Computed values

Task: estimate the r²SCAN+rVV10 result for La19Al8.9Zr6.2Sc4.7O61.2 glass (remark: a learned potential made the glass).
Answer: vibrational entropy at 300 K 2.57 k_B per atom and zero-point energy 63.5 meV/atom

Q: What does r²SCAN+rVV10 give for Sn18.5Al10.9Ga6.9O63.7 glass (remark: a learned potential made the glass)?
A: The vibrational entropy at 300 K is 2.10 k_B per atom and the zero-point energy is 75.5 meV/atom.

Task: estimate the r²SCAN+rVV10 result for amorphous In43Zn39Sn18 oxide (remark: a learned potential made the glass).
Answer: vibrational entropy at 300 K 2.69 k_B per atom and zero-point energy 60.7 meV/atom

Q: What does r²SCAN+rVV10 give for GeTeS glass (atomic ratio Ge:Te:S = 7:54:39) (remark: a learned potential made the glass)?
A: The vibrational entropy at 300 K is 5.12 k_B per atom and the zero-point energy is 27.5 meV/atom.

Q: What does r²SCAN+rVV10 give for In33Mg8.8O58.2 glass (remark: a learned potential made the glass)?
A: The vibrational entropy at 300 K is 2.57 k_B per atom and the zero-point energy is 61.6 meV/atom.

Q: What does r²SCAN+rVV10 give for GeAsSe glass (atomic ratio Ge:As:Se = 30:5:65) (remark: a learned potential made the glass)?
A: The vibrational entropy at 300 K is 4.79 k_B per atom and the zero-point energy is 28.5 meV/atom.

Task: estimate the r²SCAN+rVV10 result for GeTeSe glass (atomic ratio Ge:Te:Se = 22:55:23) (remark: a learned potential made the glass).
Answer: vibrational entropy at 300 K 5.56 k_B per atom and zero-point energy 21.9 meV/atom

Q: What does r²SCAN+rVV10 give for Ti14.1Nb9.8Ta6.7O69.4 glass (remark: a learned potential made the glass)?
A: The vibrational entropy at 300 K is 2.24 k_B per atom and the zero-point energy is 73.1 meV/atom.

Q: What does r²SCAN+rVV10 give for Zr–Hf–La–O–N glass (20.6 at.% Zr, 15.6 at.% Hf, 2.7 at.% La, 30.6 at.% O and 30.6 at.% N) (remark: a learned potential made the glass)?
A: The vibrational entropy at 300 K is 2.45 k_B per atom and the zero-point energy is 66.6 meV/atom.

Task: estimate the r²SCAN+rVV10 result for amorphous Sn40In28Al25Ga7 oxide (remark: a learned potential made the glass).
Answer: vibrational entropy at 300 K 2.24 k_B per atom and zero-point energy 72.0 meV/atom

Task: estimate the r²SCAN+rVV10 result for Zr22Hf11.3O66.7 glass (remark: a learned potential made the glass).
Answer: vibrational entropy at 300 K 2.31 k_B per atom and zero-point energy 68.1 meV/atom

Q: What does r²SCAN+rVV10 give for amorphous Ti59Pb41 oxide (remark: a learned potential made the glass)?
A: The vibrational entropy at 300 K is 2.85 k_B per atom and the zero-point energy is 62.6 meV/atom.